## ScGa2 (space group I4_1/amd, #141)
r2SCAN meta-GGA results
energy above the convex hull: 60 meV/atom
cohesive energy Ec: 3.80 eV/atom
electronic density of states at the Fermi level N(EF): 0.52 per eV per atom
band-structure Sommerfeld coefficient γ_band: 3.72 mJ/(mol K²)
crystal density: 5.76 g/cm3

## Y4ZnSi3 (space group Pmm2)
r2SCAN meta-GGA results
energy above the convex hull: 5 meV/atom
cohesive energy Ec: 4.78 eV/atom
electronic density of states at the Fermi level N(EF): 0.48 per eV per atom
band-structure Sommerfeld coefficient γ_band: 9.04 mJ/(mol K²)
crystal density: 4.70 g/cm3

## Ca3Au3Al (space group C2/m, #12)
r2SCAN meta-GGA results
energy above the convex hull: 37 meV/atom
cohesive energy Ec: 3.65 eV/atom
electronic density of states at the Fermi level N(EF): 0.54 per eV per atom
band-structure Sommerfeld coefficient γ_band: 8.96 mJ/(mol K²)
crystal density: 7.28 g/cm3
formation energy per atom including spin-orbit coupling: -0.790 eV/atom

## PdGe2 (space group Cmce, #64)
r2SCAN meta-GGA results
energy above the convex hull: 137 meV/atom
cohesive energy Ec: 4.09 eV/atom
electronic density of states at the Fermi level N(EF): 0.34 per eV per atom
band-structure Sommerfeld coefficient γ_band: 2.40 mJ/(mol K²)
crystal density: 8.01 g/cm3

## LaPd (space group Pnma, #62)
r2SCAN meta-GGA results
energy above the convex hull: 0.0 meV/atom
cohesive energy Ec: 4.86 eV/atom
electronic density of states at the Fermi level N(EF): 0.64 per eV per atom
band-structure Sommerfeld coefficient γ_band: 3.00 mJ/(mol K²)
crystal density: 7.98 g/cm3

## amorphous Sn23Ga8Zn5.5O63.5
r2SCAN+rVV10 results
remark: a learned potential made the glass
S_vib at T = 300 K: 2.39 k_B per atom
zero point energy EZP: 68.1 meV/atom

## Ta5NbRh2 (space group P-4m2, #115)
r2SCAN meta-GGA results
energy above the convex hull: 0.0 meV/atom
cohesive energy Ec: 7.49 eV/atom
electronic density of states at the Fermi level N(EF): 0.40 per eV per atom
band-structure Sommerfeld coefficient γ_band: 7.52 mJ/(mol K²)
crystal density: 14.71 g/cm3
formation energy per atom including spin-orbit coupling: -0.360 eV/atom

## barium trisulfide (BaS3) (space group P-42_1m, #113)
r2SCAN+rVV10 results
S_vib at 50 K: 16.4 J/(mol K)
S_vib at 100 K: 48.0 J/(mol K)
S_vib at 200 K: 98.0 J/(mol K)
S_vib at 298 K: 132.8 J/(mol K)
S_vib at 600 K: 198.8 J/(mol K)
S_vib at 1000 K: 248.8 J/(mol K)